According to MS2, WHf2SiO8 (P2) has a unit-cell volume (Z = 1) of 127.2 Å³ and a volume per atom of 10.60 Å³.
At the r2SCAN level, Re4Os2PdC (P-6m2) shows a unit cell volume of 106.7 Å³ and a number of formula units Z of 1.
At the r²SCAN+rVV10 level, Pd5Au7 (C2/m) shows a unit cell volume (24 atoms) of 387.6 Å³.
According to r2SCAN, ThAuSn (P-6m2) has a unit cell volume (6 atoms) of 155.5 Å³.